DFT results

Compound; Symmetry; System; Functional; Result; measured
Cd3SSe2; P3m1; -; MACE-MPA-0 (machine-learned potential); lowest optical-branch frequency at the BZ center (negative for an imaginary mode) 21.23 cm⁻¹; -
Ti2VSi3; #38; +0.8% (100) biaxial strain; PBEsol; lowest optical-branch frequency at the BZ center (negative for an imaginary mode) 148.2 cm⁻¹; -
WMoPtAl9; #149; -; MACE-MPA-0 (machine-learned potential); lowest optical-branch frequency at the BZ center (negative for an imaginary mode) 83.29 cm⁻¹; -
PbZnSe2; #8; fixed CdZnSe2 cell; PBEsol; lowest optical-branch frequency at the BZ center (negative for an imaginary mode) 41.67 cm⁻¹; -
Ag4Si; #229; -; PET-MAD-S 1.6 (machine-learned potential); lowest optical-branch frequency at the BZ center (negative for an imaginary mode) -33.84 cm⁻¹; -
Al2Pd3Zn; P4/mmm; -; HSE06; lowest optical-branch frequency at the BZ center (negative for an imaginary mode) 86.85 cm⁻¹; -
NaAlSi; #129; +2% (001) biaxial strain; PBEsol; lowest optical-branch frequency at the BZ center (negative for an imaginary mode) 102.5 cm⁻¹; -
NbMoSi4C6; P3m1; -; MACE-MPA-0 (machine-learned potential); lowest optical-branch frequency at the BZ center (negative for an imaginary mode) 71.88 cm⁻¹; -
KC2O2; #12; -; PBEsol; "lowest optical-branch frequency at the BZ center (negative for an imaginary mode) 64.52 cm⁻¹; ε_∞ (isotropic average) 2.509; orientationally averaged refractive index in the long-wavelength limit 1.584"; -
RuSn; P63/mmc; -; PET-OMat-S (machine-learned potential); lowest optical-branch frequency at the BZ center (negative for an imaginary mode) 124.4 cm⁻¹; -
rock-salt ScN; #225; -3% (110) biaxial strain; optB88-vdW; lowest optical-branch frequency at the BZ center (negative for an imaginary mode) 281.4 cm⁻¹; -
ordered GeS0.5Se0.5; #141; -; PBEsol; lowest optical-branch frequency at the BZ center (negative for an imaginary mode) -99.13 cm⁻¹; -
Sc6Bi2SbS3; #12; +0.8% axial strain in the [010] direction; r2SCAN; lowest optical-branch frequency at the BZ center (negative for an imaginary mode) 75.03 cm⁻¹; -
Al2O3; #160; -; r2SCAN; "lowest optical-branch frequency at the BZ center (negative for an imaginary mode) 232.2 cm⁻¹; average lattice thermal conductivity at 300 K 18.30 W/m·K; phonon thermal conductivity κ_ph in the plane normal to c at 300 K 18.08 W/m·K; c-axis κ_lat at 300 K 18.76 W/m·K; average lattice thermal conductivity of the isotopically pure crystal at 300 K 18.32 W/m·K"; "Al2O3 (corundum, R-3c): thermal conductivity 0.3 W/(cm K) (in the basal plane, 298 K); Al2O3 (sapphire, R-3c): thermal conductivity 0.4 W/(cm K) (single crystal, along c, 300 K); Al2O3 (α, R-3c): thermal conductivity 35 W/(m K) (ceramic, 273 K)"
Cu2Ga2Ge; P-3m1; -; PBEsol; lowest optical-branch frequency at the BZ center (negative for an imaginary mode) 59.09 cm⁻¹; -
α-BiFeO3; -; -; HSE06; lowest optical-branch frequency at the BZ center (negative for an imaginary mode) 76.43 cm⁻¹; -